Computed values

crystal; symmetry; case; method; result
BeSiSb2; I-42d; (101) surface, ending in half a plane of Sb over Be; r2SCAN+rVV10; vertical relaxation of surface antimony (negative towards the centre of the slab) -0.11 Å
Ti6CuAl; P-6m2; neutral antisite Al on the Ti sublattice (site 1 of 2), 24-atom cell, from the pure elements; PET-MAD-S 1.6 (machine-learned potential); defect formation energy -0.39 eV
Li4Ga3Si3O12Cl; P-43n; -; r2SCAN; "mean Li on-site force constant 53 N/m; mean Ga on-site force constant 412 N/m; mean Si on-site force constant 755 N/m; mean O on-site force constant 329 N/m; mean Cl on-site force constant 31 N/m"
EuCuO2 (10-11); R-3m; terminated by a half layer of O, with Eu beneath; r2SCAN; work function φ 3.71 eV